DFT (r2SCAN) gives the (105) surface of SrRh2Ge2 (I4/mmm) a surface energy of 1.1 J m⁻².
DFT (r2SCAN) gives the (010) surface plane of Y3GeTe2 (C2/m) (6.3 Å thick film) a surface energy of 1.4 J m⁻².
r2SCAN+rVV10 gives the (100) surface plane of Sb2Te3 (C2/m) a surface energy of 0.2 J m⁻².
DFT (r2SCAN) predicts that the (201) surface of Ti3VC4 (Cmmm) (ending in Ti3VC4 over Ti3VC4) has a surface energy of 1.6 J m⁻².